We ran r2SCAN meta-GGA on Ti₄Ru₃Rh (Pmmm, orthorhombic) and found that its energy above hull is 7 meV/atom, its cohesive energy is 6.21 eV/atom, its states at Fermi level is 0.37 per eV per atom, its unenhanced Sommerfeld coefficient is 7.04 mJ/(mol K²) and its density is 8.57 g/cm³.
When Cu₄HfS₄ (I4̄2m, tetragonal) is calculated with r2SCAN meta-GGA, the isochoric heat capacity (50 K) is 71.1 J/(mol K), the isochoric heat capacity (100 K) is 138.6 J/(mol K), the isochoric heat capacity (200 K) is 189.9 J/(mol K), the isochoric heat capacity (298 K) is 207.0 J/(mol K), the isochoric heat capacity (600 K) is 219.6 J/(mol K) and the isochoric heat capacity (1000 K) is 223.2 J/(mol K).
When La₅Ir₂Ge (I4/mcm, tetragonal) is calculated with r2SCAN meta-GGA, the energy above hull is 27 meV/atom, the cohesive energy is 5.49 eV/atom, the states at Fermi level is 0.84 per eV per atom, the unenhanced Sommerfeld coefficient is 15.76 mJ/(mol K²), the density is 8.66 g/cm³ and the formation energy with spin-orbit coupling is -0.759 eV/atom.
When Y₂Pd₅Si₂ (P4/mmm, tetragonal) is calculated with r2SCAN meta-GGA, the energy above hull is 0.0 meV/atom, the cohesive energy is 5.20 eV/atom, the states at Fermi level is 0.29 per eV per atom, the unenhanced Sommerfeld coefficient is 6.21 mJ/(mol K²) and the density is 8.29 g/cm³.
We ran r2SCAN meta-GGA on PtSnO₄ (I4₁md, tetragonal) and found that its vibrational entropy (50 K) is 5.4 J/(mol K), its vibrational entropy (100 K) is 25.2 J/(mol K), its vibrational entropy (200 K) is 69.0 J/(mol K), its vibrational entropy (298 K) is 107.4 J/(mol K), its vibrational entropy (600 K) is 194.4 J/(mol K) and its vibrational entropy (1000 K) is 265.8 J/(mol K).
When ScZr₂ (Cmcm, orthorhombic) is calculated with r2SCAN meta-GGA, the vibrational entropy (50 K) is 9.6 J/(mol K), the vibrational entropy (100 K) is 36.0 J/(mol K), the vibrational entropy (200 K) is 78.6 J/(mol K), the vibrational entropy (298 K) is 106.5 J/(mol K), the vibrational entropy (600 K) is 157.5 J/(mol K) and the vibrational entropy (1000 K) is 195.3 J/(mol K).
When HfCoIrAl (F4̄3m, cubic) is calculated with r2SCAN meta-GGA, the energy above hull is 0.0 meV/atom, the cohesive energy is 6.32 eV/atom, the states at Fermi level is 0.27 per eV per atom, the unenhanced Sommerfeld coefficient is 2.52 mJ/(mol K²), the density is 12.79 g/cm³ and the formation energy with spin-orbit coupling is -0.866 eV/atom.
When Zr₂Zn₂In (Cmmm, orthorhombic) is calculated with r2SCAN meta-GGA, the energy above hull is 0.0 meV/atom, the cohesive energy is 3.76 eV/atom, the states at Fermi level is 0.45 per eV per atom, the unenhanced Sommerfeld coefficient is 5.25 mJ/(mol K²) and the density is 7.53 g/cm³.
When RuIr₃O₈ (Immm, orthorhombic) is calculated with r2SCAN meta-GGA, the vibrational entropy (50 K) is 7 J/(mol K), the vibrational entropy (100 K) is 35 J/(mol K), the vibrational entropy (200 K) is 109 J/(mol K), the vibrational entropy (298 K) is 180 J/(mol K), the vibrational entropy (600 K) is 349 J/(mol K) and the vibrational entropy (1000 K) is 492 J/(mol K).
When Nb₂PtAl₃ (P3m1, trigonal) is calculated with PBEsol+DMFT, the electronic heat capacity coefficient γ is 10.992 mJ/(mol K²).
We ran DFT (PBEsol) on cubic Laves phase ZrCo₂ and found that its lowest optical phonon at the zone centre (negative if imaginary) is 105.4 cm⁻¹, its mean linear thermal expansion coefficient at 300 K is 9.132 10⁻⁶/K, its mean Grüneisen parameter at 300 K is 1.854, its heat capacity at constant pressure at 300 K is 73.50 J/(mol K) and its entropy at 298.15 K is 95.04 J/(mol K).
When Fe₂NiB₂ (Cmmm, orthorhombic) is calculated with r2SCAN meta-GGA, the energy above hull is 106 meV/atom, the cohesive energy is 5.43 eV/atom, the states at Fermi level is 0.57 per eV per atom, the unenhanced Sommerfeld coefficient is 6.65 mJ/(mol K²) and the density is 7.31 g/cm³.
When Yb4As3 (I-43d) is calculated with r2SCAN meta-GGA, the energy above hull is 0.0 meV/atom, the cohesive energy is 3.89 eV/atom, the states at Fermi level is 2.10 per eV per atom, the unenhanced Sommerfeld coefficient is 34.72 mJ/(mol K²), the density is 9.08 g/cm³ and the formation energy with spin-orbit coupling is -1.521 eV/atom. Experiment gives it a density of 8.977 g/cm³ (anti-Th3P4 type, X-ray diffraction). Experiment gives Yb4As3 (trigonal charge-ordered, R3c) a Sommerfeld coefficient of 200.2 mJ/(mol K²) (approximate, low-temperature semimetal).
When Cu₅Sn₄ in which gallium replaces 1 of 12 tin atoms is calculated with r2SCAN meta-GGA, the volume change on forming from the elements is -6.13 %, the heat of formation is -0.0354 eV/atom and the energy above competing phases is 0.0209 eV/atom.
When TiRuSb2O8 (Amm2) is calculated with PBEsol+DMFT, the electronic heat capacity coefficient γ is 11.29 mJ/(mol K²).
When Mg₂VRh₃ (Cmmm, orthorhombic) is calculated with r2SCAN meta-GGA, the energy above hull is 0.0 meV/atom, the cohesive energy is 4.62 eV/atom, the states at Fermi level is 0.29 per eV per atom, the unenhanced Sommerfeld coefficient is 4.08 mJ/(mol K²) and the density is 7.91 g/cm³.
We ran r2SCAN meta-GGA on CoRu₅Ir₆ (Immm, orthorhombic) and found that its energy above hull is 40 meV/atom, its cohesive energy is 6.59 eV/atom, its states at Fermi level is 0.88 per eV per atom, its unenhanced Sommerfeld coefficient is 24.8 mJ/(mol K²), its density is 17.36 g/cm³ and its formation energy with spin-orbit coupling is -0.012 eV/atom.
When AuCu2GaS4 (I-42m) (-2% biaxial strain in the (001) plane) is calculated with PBEsol+DMFT, the electronic heat capacity coefficient γ is 16.272 mJ/(mol K²).
When V₅WMo₂ (Pbam, orthorhombic) is calculated with r2SCAN meta-GGA, the energy above hull is 81 meV/atom, the cohesive energy is 5.34 eV/atom, the states at Fermi level is 0.78 per eV per atom, the unenhanced Sommerfeld coefficient is 14.80 mJ/(mol K²), the density is 9.20 g/cm³ and the formation energy with spin-orbit coupling is -0.013 eV/atom.
We ran r2SCAN meta-GGA on Fe₅Si (P3̄m1, trigonal) and found that its isochoric heat capacity (50 K) is 16.8 J/(mol K), its isochoric heat capacity (100 K) is 65.4 J/(mol K), its isochoric heat capacity (200 K) is 117.6 J/(mol K), its isochoric heat capacity (298 K) is 133.8 J/(mol K), its isochoric heat capacity (600 K) is 145.2 J/(mol K) and its isochoric heat capacity (1000 K) is 148.2 J/(mol K).
We ran PET-OMat, harmonic, on a structure that the potential relaxed and DFT didn't on ZrNb₂O₅ (R3̄, rhombohedral) and found that its ratio of the lowest phonon gap's upper edge to its lower (1 if there is no gap) by a learned potential is 1.01, its zero-point energy by a learned potential is 64.2 meV per atom and its vibrational entropy at 298 K by a learned potential is 150.4 J/(mol K).
We ran PBEsol+DMFT on Ti₂BiAs₃ (Fmm2, orthorhombic) and found that its electronic heat capacity coefficient γ is 1.596 mJ/(mol K²).
When SnTiTe₄ (P2/m, monoclinic) is calculated with PBEsol+DMFT, the electronic heat capacity coefficient γ is 5.622 mJ/(mol K²).
We ran r2SCAN meta-GGA on BiAsO₃ (P2₁/c, monoclinic) and found that its isochoric heat capacity (50 K) is 29.5 J/(mol K), its isochoric heat capacity (100 K) is 55.5 J/(mol K), its isochoric heat capacity (200 K) is 85.0 J/(mol K), its isochoric heat capacity (298 K) is 100.5 J/(mol K), its isochoric heat capacity (600 K) is 117.0 J/(mol K) and its isochoric heat capacity (1000 K) is 122.0 J/(mol K).
We ran r2SCAN meta-GGA on YFeBC (P4/nmm, tetragonal) and found that its energy above hull is 61 meV/atom, its cohesive energy is 6.05 eV/atom, its states at Fermi level is 0.43 per eV per atom, its unenhanced Sommerfeld coefficient is 4.08 mJ/(mol K²) and its density is 5.55 g/cm³.
When AgHgF₄ (I4/mcm, tetragonal) is calculated with r2SCAN meta-GGA, the isochoric heat capacity (50 K) is 40.8 J/(mol K), the isochoric heat capacity (100 K) is 82.8 J/(mol K), the isochoric heat capacity (200 K) is 121.8 J/(mol K), the isochoric heat capacity (298 K) is 135.0 J/(mol K), the isochoric heat capacity (600 K) is 145.8 J/(mol K) and the isochoric heat capacity (1000 K) is 148.2 J/(mol K).
We ran r2SCAN+rVV10 on Ba2MgPd3Sb4 (P-4m2) and found that its energy above hull is 15 meV/atom, its cohesive energy is 3.96 eV/atom, its states at Fermi level is 0.34 per eV per atom, its unenhanced Sommerfeld coefficient is 7.9 mJ/(mol K²), its density is 7.33 g/cm³ and its formation energy with spin-orbit coupling is -0.877 eV/atom.
We ran r2SCAN meta-GGA on CaSi3 (I4/mmm) and found that its energy above hull is 163 meV/atom, its cohesive energy is 4.18 eV/atom, its states at Fermi level is 0.28 per eV per atom, its unenhanced Sommerfeld coefficient is 2.64 mJ/(mol K²) and its density is 2.78 g/cm³.
When CuS (C2/m, monoclinic) is calculated with PBEsol+DMFT, the electronic heat capacity coefficient γ is 1.640 mJ/(mol K²).
We ran r2SCAN meta-GGA on Y₂ScInS₆ (R3, rhombohedral) and found that its isochoric heat capacity (50 K) is 59 J/(mol K), its isochoric heat capacity (100 K) is 139 J/(mol K), its isochoric heat capacity (200 K) is 208 J/(mol K), its isochoric heat capacity (298 K) is 229 J/(mol K), its isochoric heat capacity (600 K) is 244 J/(mol K) and its isochoric heat capacity (1000 K) is 248 J/(mol K).
When amorphous C62H21Si17 at 2.788 g/cm³ is calculated with r2SCAN+rVV10 (remark: a learned potential made the glass; the glass is under strong stress), the vibrational entropy at 300 K is 0.747 k_B per atom and the zero-point energy is 177 meV/atom.
When SrCuZn₂Al (Imm2, orthorhombic) is calculated with r2SCAN meta-GGA, the energy above hull is 71 meV/atom, the cohesive energy is 2.67 eV/atom, the states at Fermi level is 0.51 per eV per atom, the unenhanced Sommerfeld coefficient is 6.00 mJ/(mol K²) and the density is 5.24 g/cm³.